Calculated properties

Crystal; Functional; Remark; Result
interface between amorphous Tm0.6Al0.4O1.5 and GaN; r2SCAN with hybrid band edges; "a learned potential made the glass; this method failed a lab check: barrier for electrons; 4f levels left out"; electron barrier 1.862 eV
Sr/BAs(110); r2SCAN with HSE06 band edges; "this method failed a lab check: a barrier's change between two contacts on one III–V crystal; this method failed a lab check: a barrier's change between two nitrides or other such compounds on Si or Ge"; "electron barrier 1.40 eV; hole barrier 0.36 eV"
V on AlN(000-1); r2SCAN with HSE06 band edges; this method failed its lab check; "electron barrier 1.66 eV; hole barrier 3.95 eV"
Gd3Si5/Si(100), with segregated Mg; r2SCAN with HSE06 band edges; "this method failed its lab check; 4f levels left out"; "electron barrier 0.23 eV; hole barrier 0.89 eV"
Sn(100) on top of HfSe3(101), fit 3; r2SCAN+rVV10 with HSE06 band edges; this method failed a lab check: a barrier's change between two metals on one substrate; "electron barrier 0.746 eV; hole barrier 0.0809 eV"
interface between amorphous Y0.7Tb0.3O1.09N0.27 and 4H-SiC; r2SCAN with hybrid band edges; "a learned potential made the glass; this method failed a lab check: barrier for electrons; 4f levels left out"; electron barrier 0.121 eV
Mg2Cu/GaN(10-10); r2SCAN with HSE06 band edges; this method failed its lab check; "electron barrier 1.35 eV; hole barrier 1.80 eV"
Ni2B(110) on top of monoclinic HfO2(11-1); r2SCAN+rVV10 with HSE06 band edges; this method failed a lab check: a barrier's change between two metals on one substrate; "electron barrier 2.02 eV; hole barrier 3.64 eV"